formula, space group, functional, result
Hf2ZrBi, P4/mmm, r²SCAN, field gradient Vzz (Hf) -7.62 ×10²¹ V/m²; field gradient's asymmetry (Hf) 0.00; quadrupole coupling size (Hf) 621 MHz; highest NQR line (Hf) 133 MHz; field gradient Vzz (Zr) 13.1 ×10²¹ V/m²; field gradient's asymmetry (Zr) 0.00
HfGa3Al2, Cmmm, r²SCAN, field gradient Vzz (Hf) 2.49 ×10²¹ V/m²; field gradient's asymmetry (Hf) 0.22; quadrupole coupling size (Hf) 203 MHz; highest NQR line (Hf) 43.2 MHz; field gradient Vzz (Al) 1.06 ×10²¹ V/m²; field gradient's asymmetry (Al) 0.67
Rh2IrPt, Pmmm, r²SCAN, field gradient Vzz (Rh) 0.35 ×10²¹ V/m²; field gradient's asymmetry (Rh) 0.52
Cs2TlP, Imm2, r²SCAN+rVV10, field gradient Vzz (P) 1.62 ×10²¹ V/m²; field gradient's asymmetry (P) 0.37
CrBrF6, P21, r²SCAN+rVV10, field gradient Vzz (Cr) 0.40 ×10²¹ V/m²; field gradient's asymmetry (Cr) 0.87; quadrupole coupling size (Cr) 1.46 MHz; highest NQR line (Cr) 0.818 MHz; field gradient Vzz (Br) -155 ×10²¹ V/m²; field gradient's asymmetry (Br) 0.11
Cs2AgPuI6, C2/m, r²SCAN+U, field gradient Vzz (Cs) 1.54 ×10²¹ V/m²; field gradient's asymmetry (Cs) 0.78; quadrupole coupling size (Cs) 0.128 MHz; highest NQR line (Cs) 0.026 MHz; field gradient Vzz (Ag) -2.76 ×10²¹ V/m²; field gradient's asymmetry (Ag) 0.67
LaMgZnIn2, I-4m2, r²SCAN, field gradient Vzz (In) -4.04 ×10²¹ V/m²; field gradient's asymmetry (In) 0.35; quadrupole coupling size (In) 75.5 MHz; highest NQR line (In) 12.5 MHz
KTlSeO4, Cmcm, r²SCAN, field gradient Vzz (Se) 1.56 ×10²¹ V/m²; field gradient's asymmetry (Se) 0.28
KLiSrI4, P21/m, r²SCAN+rVV10, field gradient Vzz (K) -0.77 ×10²¹ V/m²; field gradient's asymmetry (K) 0.99; quadrupole coupling size (K) 1.13 MHz; highest NQR line (K) 0.650 MHz; field gradient Vzz (Li) -0.029 ×10²¹ V/m²; field gradient's asymmetry (Li) 0.59
Sr2CoRhO6, C2/m, r²SCAN+U, field gradient Vzz (Sr) -2.66 ×10²¹ V/m²; field gradient's asymmetry (Sr) 0.35; quadrupole coupling size (Sr) 19.6 MHz; highest NQR line (Sr) 3.24 MHz; field gradient Vzz (Co) 12.1 ×10²¹ V/m²; field gradient's asymmetry (Co) 0.12
LaY2InN, P4/mmm, r²SCAN, field gradient Vzz (La) -20.9 ×10²¹ V/m²; field gradient's asymmetry (La) 0.00; quadrupole coupling size (La) 104 MHz; highest NQR line (La) 22.3 MHz; field gradient Vzz (Y) -16.0 ×10²¹ V/m²; field gradient's asymmetry (Y) 0.07
LiPbP, R-3m, r²SCAN+rVV10, field gradient Vzz (Li) -0.03 ×10²¹ V/m²; field gradient's asymmetry (Li) 0.00; quadrupole coupling size (Li) 0.029 MHz; highest NQR line (Li) 0.014 MHz; field gradient Vzz (Pb) -13.8 ×10²¹ V/m²; field gradient's asymmetry (Pb) 0.00
Cs2NaCmBr6, Fm-3m, r²SCAN+rVV10, field gradient Vzz (Cs) 0.00 ×10²¹ V/m²; field gradient Vzz (Na) 0.00 ×10²¹ V/m²; field gradient Vzz (Cm) 0.00 ×10²¹ V/m²; field gradient Vzz (Br) 6.66 ×10²¹ V/m²; field gradient's asymmetry (Br) 0.00; quadrupole coupling size (Br) 49.7 MHz
C15 LuRh2, Fd-3m, r²SCAN, field gradient Vzz (Lu) 0.00 ×10²¹ V/m²; field gradient Vzz (Rh) -5.11 ×10²¹ V/m²; field gradient's asymmetry (Rh) 0.00
Ca2SnSb4, P-4m2, r²SCAN+rVV10, field gradient Vzz (Ca) -0.77 ×10²¹ V/m²; field gradient's asymmetry (Ca) 0.88; quadrupole coupling size (Ca) 0.759 MHz; highest NQR line (Ca) 0.149 MHz; field gradient Vzz (Sn) 0.60 ×10²¹ V/m²; field gradient's asymmetry (Sn) 0.00
AgAs2O6, C2/c, r²SCAN, field gradient Vzz (Ag) 16.2 ×10²¹ V/m²; field gradient's asymmetry (Ag) 0.23; field gradient Vzz (As) -15.1 ×10²¹ V/m²; field gradient's asymmetry (As) 0.46; quadrupole coupling size (As) 114 MHz; highest NQR line (As) 58.9 MHz
C9H10Br3NO, P-1, r²SCAN+rVV10, field gradient Vzz (O) 16.5 ×10²¹ V/m²; field gradient's asymmetry (O) 0.89; quadrupole coupling size (O) 10.2 MHz; highest NQR line (O) 2.74 MHz; field gradient Vzz (N) -10.2 ×10²¹ V/m²; field gradient's asymmetry (N) 0.07
Rh3Ge2, P-3m1, r²SCAN, field gradient Vzz (Ge) 5.73 ×10²¹ V/m²; field gradient's asymmetry (Ge) 0.00; quadrupole coupling size (Ge) 27.1 MHz; highest NQR line (Ge) 4.52 MHz
LiGeNbO5, Pnma, r²SCAN, field gradient Vzz (Li) -0.154 ×10²¹ V/m²; field gradient's asymmetry (Li) 0.44; quadrupole coupling size (Li) 0.149 MHz; highest NQR line (Li) 0.077 MHz; field gradient Vzz (Ge) 2.63 ×10²¹ V/m²; field gradient's asymmetry (Ge) 0.09
Ca2Ni4InGe3, P-4m2, r²SCAN, field gradient Vzz (Ca) 0.96 ×10²¹ V/m²; field gradient's asymmetry (Ca) 0.52; quadrupole coupling size (Ca) 0.951 MHz; highest NQR line (Ca) 0.198 MHz; field gradient Vzz (In) -8.13 ×10²¹ V/m²; field gradient's asymmetry (In) 0.00
LaTa2N4, Cmcm, r²SCAN, field gradient Vzz (La) -8.44 ×10²¹ V/m²; field gradient's asymmetry (La) 0.41; quadrupole coupling size (La) 42.1 MHz; highest NQR line (La) 8.85 MHz; field gradient Vzz (Ta) -21.8 ×10²¹ V/m²; field gradient's asymmetry (Ta) 0.02
Cd2(PO4)(OH), P-1, r²SCAN, field gradient Vzz (H) 4.05 ×10²¹ V/m²; field gradient's asymmetry (H) 0.02; quadrupole coupling size (H) 0.280 MHz; highest NQR line (H) 0.211 MHz; field gradient Vzz (P) -1.21 ×10²¹ V/m²; field gradient's asymmetry (P) 0.26
CaCoF5, C2/m, r²SCAN+U, field gradient Vzz (Ca) 3.99 ×10²¹ V/m²; field gradient's asymmetry (Ca) 0.06; quadrupole coupling size (Ca) 3.93 MHz; highest NQR line (Ca) 0.843 MHz; field gradient Vzz (Co) 18.1 ×10²¹ V/m²; field gradient's asymmetry (Co) 0.03
C22H30FeO4, P-1, r²SCAN+rVV10, field gradient Vzz (Fe) 12.3 ×10²¹ V/m²; field gradient's asymmetry (Fe) 0.02